At the DFT (r2SCAN) level, Al$_{4}$FeIr$_{2}$ in R$\bar{3}$m shows a calculated band gap of 0.00 eV. According to DD-r2SCANH+SOC, RbLiGeF6 in P312 has a calculated band gap of 13.18 eV.